[r²SCAN+U] Ba2CaCuFe2F14 (C2/c): m_e* (DOS) = 17 mₑ, effective density of states in the conduction band at room temperature = 1.7e+21 per cm³, splitting between the lowest CB and the next like-spin CB = 0.00 eV, absolute energy difference between the majority- and minority-spin conduction band edges = 0.51 eV, m*_DOS,h = 13 mₑ, effective density of states at the valence band edge at room temperature = 1.2e+21 per cm³
[r²SCAN with HSE06 band edges] double perovskite Sr2InNbO6 (P2_1/c), fluorine substitutional on oxygen, site 4e at 0.26 0.73 0.46 (remark: further charges may be stable): emission FWHM at room temperature for hole capture in charge state 0 = 0.68 eV
[r2SCAN] MgS (R3m), at 600 K: lattice thermal conductivity (k_L) = 13 W/m·K, lattice contribution to thermal conductivity in the isotopically pure limit = 13 W/m·K, phonon thermal conductivity κ_ph in grains of size 100 nm = 9.0 W/m·K, phononic thermal diffusivity = 7.4 mm²/s, ρc_v = 1.76 MJ/(m³ K), anharmonic phonon linewidth as a percentage of phonon frequency (weighted by heat capacity) = 1.9
[r2SCAN] In8As7P (F-43m): λ (r2SCAN, 0.1 holes/atom) = 0.28, logarithmic average phonon frequency ω_log at 0.1 holes per atom in r2SCAN = 11.0 meV, r2SCAN superconducting transition temperature from anisotropic theory with 0.1 holes per atom = 0.0 K, r2SCAN superconducting transition temperature at a doping of 0.1 holes per atom = 0.0 K
[r²SCAN, with independent particles] Ti2ZnB2 (Cmmm): extinction coefficient k of the film at 365 nm = 2.33, real part of the film's complex refractive index at 365 nm = 2.63
[r2SCAN] Zn2Ga2Sn (I4/mmm): hyperbolic spectral bandwidth Δ(ħω) = 0.00 eV, mean imaginary part of the interband dielectric function from 800 to 2500 nm = 58
[r2SCAN] HfPd9Sb2 (P4/mmm): density of electronic states at ε_F = 0.53 per eV per atom
[r²SCAN + SOC] Cs2SnAs2 (Ibam) (remark: The undoped crystal's own electrons and holes change the coefficient by 10 μV/K or more up to 10¹⁸ per cm³ at 900 K, and the second set's often at heavier doping and lower temperature too. Those values hang on the gap, and on giving electrons and holes the same relaxation time. r2SCAN usually makes a gap too narrow. HSE06 gives these bands a gap of 1.68 eV): σ/τ at zero doping and T = 900 K = 0.0029 ×10¹⁸ per Ω m s
[PBEsol] Ta2Nb2N5 (Cm): volume per atom = 11.0 Å3/atom
[r2SCAN] Mg5Au2Zn (Pbam): PDOS(E_F) of gold 5d orbitals per eV per atom of Au = 0.035, PDOS(E_F) of zinc 3d orbitals per eV per atom of Zn = 0.004
[HSE06] Sr2RuC18H18Br6 (P-3): calculated band gap = 2.46 eV
[r2SCAN] K3InSi2O7 (P6_3/mmc): enthalpy of formation = -2.50 eV per atom
[r2SCAN] LaP5 (P2_1/m), at 600 K: lattice thermal conductivity (k_L) = 1.3 W/m·K, lattice contribution to thermal conductivity in the isotopically pure limit = 1.3 W/m·K, phonon thermal conductivity κ_ph in grains of size 100 nm = 1.1 W/m·K, phononic thermal diffusivity = 0.71 mm²/s, ρc_v = 1.82 MJ/(m³ K), anharmonic phonon linewidth as a percentage of phonon frequency (weighted by heat capacity) = 3.7
[HSE06] LaSF (P6_3/mmc): calculated minimum vertical band gap = 2.844 eV [observed: LaSF (tetragonal, PbFCl type, P4/nmm): optical gap = 3.0 eV (diffuse reflectance)]
[r²SCAN+rVV10] Cs2Th2S5 (Cmce): bulk modulus B = 47 GPa
[HSE06] Yb2CoIrO6 (C2/m): calculated lowest direct bandgap = 0.70 eV
[HSE06] Cs2CaICl3 (Immm): calculated band gap = 5.47 eV
[r²SCAN+rVV10] film of Fm-3m LiF(100) on P4_2/nmc ZrO2(001), coincidence cell 2: work of separation (WoS) = 0.550 J m⁻², minimum distance across the interface d_min = 1.93 angstrom, interfacial dipole = -1.10 eV
[r²SCAN shifted to the HSE06 gap] Sr3Al2P4 (C2/c): principal index of refraction at λ = 589 nm with vibration direction 34° from c = 2.96, refractive index for 589 nm light polarised at an angle of 35° to the a-axis = 3.03, n_b(589 nm) = 3.09
[PBEsol] Sn3CSi2 (Imm2): wavenumber of the lowest-lying optical phonon at the Brillouin zone centre (negative if imaginary) = 18.09 cm^-1
[OFR2] Ti4Si3GeSe4 (I-42m): volume per atom = 16.2 Å3/atom
[r²SCAN+rVV10] MgSb3 (Im-3m): bulk modulus B = 58 GPa
[r2SCAN] Gd2O3 (Ia-3), (111) surface, ending in 3 O over 3 O and 3 O: vertical relaxation of surface oxygen (negative towards the centre of the slab) = -0.10 angstrom
[r²SCAN+rVV10] Zr-terminated SrZrO3(101) (orthorhombic perovskite structure) covered by In(101): interfacial distance = 2.43 angstrom